Calculated properties

Calculations on the niobium vanadium oxide NbVO$_5$ [Pmn2$_1$, no. 31] (ε$_{biax}$ = +2.4% in the (001) plane, all other strains zero) with DFT (r2SCAN) yield a min. optical phonon freq. at Γ (imag. as negative) of -71.19 cm⁻¹, an orientationally averaged electronic relative permittivity ε$_r$,∞ of 4.843 and a direction-averaged n(0) of 2.201.

With PBEsol+DMFT, we obtain for ruthenia [P4$_2$/mnm, no. 136] a long-time d-shell moment in the paramagnet (maximum over sites) of 0.671 μ_B, a maximum instantaneous local moment of a d shell of 1.667 μ_B and a quasiparticle mass renormalisation of 1.694.

Calculations on LuYMgSnO$_6$ [R3, no. 146] with DFT (r2SCAN) yield a bulk modulus B of 139 GPa.

With hybrid DFT (HSE06), we obtain for Ni in an interstitial position in Si$_{33.33}$O$_{66.67}$ glass (site-to-site average) (remark: this method missed its lab check; a learned potential made the glass; HSE06 spreads holes too much in silica) a vertical CTL (+2 → +1) vs. VBM of 3.06 eV, a vertical defect level below E$_c$, charge state +2 to +1 of 4.43 eV, a vertical CTL (+1 → +2) vs. VBM of 0.61 eV and a vertical defect level below E$_c$, charge state +1 to +2 of 6.88 eV.

With OFR2, we obtain for Mg$_5$ZnTeS$_2$Se$_3$ [P1, no. 1] an average volume per atom of 24.9 Å³/atom.

With r2SCAN+rVV10, we obtain for Cs$_2$HfGe$_2$O$_6$(01$\bar{1}$5) [R$\bar{3}$m, no. 166] a surface energy per unit area of 1.05 J m⁻².

With r2SCAN+rVV10, we obtain for C$_6$H$_8$N$_2$O$_4$S [P2$_1$/m, no. 11] an electric field gradient (EFG) V$_{zz}$ at sulfur nuclei of 18.7 ×10²¹ V/m², an EFG asymmetry (S) of 0.77, an absolute value of eQV_zz/h at the sulfur nucleus of 31.4 MHz and a highest nuclear quadrupole resonance frequency of sulfur of 17.2 MHz.

Calculations on K$_8$At$_3$Br$_4$ [C2/m, no. 12] with r2SCAN+rVV10 yield an At 6p projected DOS at the Fermi level (states/eV per At atom) of 0.019 and a Br 4p projected DOS at the Fermi level (states/eV per Br atom) of 0.009.

Calculations on Mn$_3$NiRh$_4$ intermetallic [Pmmm, no. 47] with DFT (r2SCAN) yield a magnetic polarization J of 0.47 T and an electron spin polarisation at ε$_F$ of 8 %.

With hybrid DFT (HSE06), we obtain for the neutral Sc vacancy in scandium platinum zinc silicide Sc$_3$PtZn$_3$Si$_2$ [P31m, no. 157] (supercell size: 27 atoms, reference: pure elements) (remark: doubtful: it includes the strain energy of another functional's geometry) a formation enthalpy of 4.01 eV.

Calculations on a self-trapped electron in germanium disulphide [I$\bar{4}$2d, no. 122] with DFT (r2SCAN) yield a trapping energy E$_{trap}$ of 0.43 eV, a trap level below the conduction band edge of 1.48 eV, a lattice distortion energy of 1.05 eV and a hopping activation energy E$_a$ of 0.30 eV.

Calculations on defect chalcopyrite CdAl$_2$Te$_4$ with N12 yield a theoretical electronic band gap of 1.73 eV.